DFT results

boron thiophosphate (BPS4) (space group P-43n, cubic)
functional: r2SCANh
total spin moment per formula unit: 0.00 μB

LaPtSb (space group P63/mmc, hexagonal)
functional: r2SCAN+rVV10
total spin moment: 0.00 μB/formula unit

CdIBr (space group Pmmn, orthorhombic)
functional: r2SCAN+D4
total spin moment: 0.00 μB per formula unit

KMnO2 (space group P21/m, monoclinic)
functional: r2SCANh
magnetic moment: 0.00 μB/formula unit

Ni3In (space group P63/mmc)
functional: HSE06 hybrid DFT
remark: other calculations of this phase find no net moment
magnetic moment per formula unit: 1.72 μB

BaMn2P2 (space group P-3m1)
functional: r2SCAN meta-GGA
magnetic moment: 0.00 μB per formula unit

TaFe2Pt (space group P4/mmm, tetragonal)
functional: WC
remark: another spin order may be lower
total magnetic moment: 2.66 μB per formula unit

Ca4Sc2Ir3O4 (space group I4/mmm)
functional: r2SCAN meta-GGA
total magnetic moment: 0.00 μB/formula unit

GdMgPtPb (space group F-43m, cubic)
functional: r2SCAN+rVV10
magnetic moment: 0.00 μB/formula unit

Ba11Sr4CdO16 (space group I4/mmm, tetragonal)
functional: r2SCAN0
total magnetization per formula unit: 0.00 μB

Cu2ZnSnSe3S (space group P1, triclinic)
functional: HSE06 hybrid DFT
total spin moment: 0.00 μB per formula unit

La2Ir2Ge (space group C2/c, monoclinic)
functional: r2SCAN meta-GGA
total magnetic moment: 0.00 μB/formula unit